Calculated properties

Calculations on VNiRhIr (#47) with DFT (r2SCAN) yield a volume of the conventional unit cell (4 atoms) of 51.32 Å³.
Calculations on Ir2Sn2SeS (#7) with SevenNet-0 (machine-learned potential) yield a volume of the conventional unit cell of 239.6 Å³, a number of atoms in the cell of 12 and a volume per atom of 19.97 Å³.
With DFT (r2SCAN), we obtain for fcc platinum a volume of the conventional unit cell (4 atoms) of 61.64 Å³ and a volume per atom of 15.41 Å³.
With hybrid DFT (HSE06), we obtain for MnFe2Si (#225) (remark: doubtful) a volume of the conventional unit cell of 198.4 Å³ and a number of formula units Z of 4.
Calculations on FeSiO3 (ferrous metasilicate) (#15) with r2SCAN+U yield a volume of the conventional unit cell (Z = 8) of 446.4 Å³.
Calculations on La5ScIn2N2 (#139) with r2SCAN+SOC yield a volume of the conventional unit cell of 510.8 Å³, a number of atoms in the cell of 20 and a volume per atom of 25.54 Å³.
Calculations on Sc24In7AsS48 (R3) with r2SCANh yield a volume of the conventional unit cell (hexagonal axes) of 5119 Å³ and a number of formula units Z of 3.
Calculations on V4CoNi3Si4 (#25) with r2SCAN+rVV10 yield a volume of the conventional unit cell (Z = 1) of 159.5 Å³.
With DFT (PBE), we obtain for Sr3ZrHf2O9 (#123) a volume of the conventional unit cell (15 atoms) of 216.0 Å³ and a volume per atom of 14.40 Å³.
Calculations on TiW2NbC4 (Pmm2) with DFT (r2SCAN) yield a volume of the conventional unit cell of 83.98 Å³ and a number of atoms in the cell of 8.
With DFT (r2SCAN), we obtain for Hf3Bi (#194) a volume of the conventional unit cell of 178.3 Å³ and a number of atoms in the cell of 8.
With optPBE-vdW, we obtain for ScPdCu (#107) a volume of the conventional unit cell of 98.26 Å³, a number of formula units Z of 2 and a volume per atom of 16.38 Å³.
Calculations on C4H7N3S2 (#14) with SevenNet-0+D3(BJ) (machine-learned potential) (remark: doubtful: it relaxed to a cell whose proportions differ from the given one's by over 8%) yield a volume of the conventional unit cell of 645.4 Å³ and a number of formula units Z of 4.
With DFT (LDA), we obtain for TiSi2O6 (#21) a volume of the conventional unit cell (Z = 2) of 278.3 Å³.
With DFT (r2SCAN), we obtain for CaRh4Si2 (#136) a volume of the conventional unit cell of 216.2 Å³, a number of formula units Z of 2 and a volume per atom of 15.44 Å³.
Calculations on BaTi3Ga5 (#123) with DFT (r2SCAN) yield a volume of the conventional unit cell (Z = 2) of 367.0 Å³.
With r2SCAN+rVV10, we obtain for α-silver metavanadate a volume of the conventional unit cell of 542.8 Å³ and a number of atoms in the cell of 40.
Calculations on Ni2Pt (#123) with DFT (r2SCAN) yield a volume of the conventional unit cell of 147.6 Å³ and a number of atoms in the cell of 12.
With DFT (r2SCAN), we obtain for AlNbO4 (aluminum niobate) (#14) a volume of the conventional unit cell (Z = 2) of 112.9 Å³.
With MACE-MPA-0 (machine-learned potential), we obtain for Ta5Mo (#65) a volume of the conventional unit cell of 212.8 Å³ and a number of atoms in the cell of 12.
With PET-OMat-S (machine-learned potential), we obtain for VMoN2 (P-6m2) a volume of the conventional unit cell (4 atoms) of 37.68 Å³ and a volume per atom of 9.421 Å³.
With PET-OMat-S (machine-learned potential), we obtain for Ga6AsP3Sb2 (P1) a volume of the conventional unit cell (12 atoms) of 289.4 Å³.
Calculations on MgAl2Ge3 (#10) with DFT (r2SCAN) yield a volume of the conventional unit cell of 106.7 Å³, a number of atoms in the cell of 6 and a volume per atom of 17.78 Å³.
With DFT (PBEsol), we obtain for RuNi2Cu2Al5 (#99) a volume of the conventional unit cell (Z = 1) of 125.1 Å³.
Calculations on TaSi2 (tantalum disilicide) (#225) with MACE-MPA-0 (machine-learned potential) yield a volume of the conventional unit cell (12 atoms) of 223.7 Å³.
With r2SCAN+rVV10, we obtain for NbO2 (niobium dioxide) (#139) a volume of the conventional unit cell (24 atoms) of 324.7 Å³.
Calculations on ThNBr (thorium nitride bromide) (#129) with r2SCAN+D4 yield a volume of the conventional unit cell of 128.8 Å³ and a number of formula units Z of 2.
With r2SCAN+rVV10, we obtain for LiScGeS4 (#63) a volume of the conventional unit cell (Z = 4) of 574.0 Å³.
Calculations on Hf4H7 (#215) with DFT (r2SCAN) yield a volume of the conventional unit cell (Z = 1) of 103.0 Å³ and a volume per atom of 9.360 Å³.
Calculations on AgTlTe (#187) with DFT (PBEsol) yield a volume of the conventional unit cell (3 atoms) of 86.85 Å³.
Calculations on AgBiSF2 (#63) with r2SCAN+D3(BJ) yield a volume of the conventional unit cell (Z = 4) of 384.4 Å³.
Calculations on Rb2CeBr6 (Fm-3m) with r2SCAN+rVV10 yield a volume of the conventional unit cell (Z = 4) of 1270 Å³.